Simulation summary

## avogadrite (KBF4) (Pnma)
r²SCAN results
vibrational free energy (50 K): 74 meV/atom
vibrational free energy (100 K): 70 meV/atom
vibrational free energy (200 K): 55 meV/atom
vibrational free energy (298 K): 32 meV/atom
vibrational free energy (600 K): -72 meV/atom
vibrational free energy (1000 K): -264 meV/atom

## alpha-cesium antimony chloride (P-3m1, no. 164)
r²SCAN+rVV10 results
vibrational free energy (50 K): 18 meV/atom
vibrational free energy (100 K): 9 meV/atom
vibrational free energy (200 K): -22 meV/atom
vibrational free energy (298 K): -66 meV/atom
vibrational free energy (600 K): -243 meV/atom
vibrational free energy (1000 K): -537 meV/atom

## NiIrTeO6 (P-31c, no. 163)
r²SCAN+U results
vibrational free energy (50 K): 70 meV/atom
vibrational free energy (100 K): 69 meV/atom
vibrational free energy (200 K): 61 meV/atom
vibrational free energy (298 K): 46 meV/atom
vibrational free energy (600 K): -35 meV/atom
vibrational free energy (1000 K): -198 meV/atom

## Ba2FeSbO6 (Fm-3m)
r²SCAN+U results
vibrational free energy (50 K): 56 meV/atom
vibrational free energy (100 K): 54 meV/atom
vibrational free energy (200 K): 43 meV/atom
vibrational free energy (298 K): 24 meV/atom
vibrational free energy (600 K): -73 meV/atom
vibrational free energy (1000 K): -258 meV/atom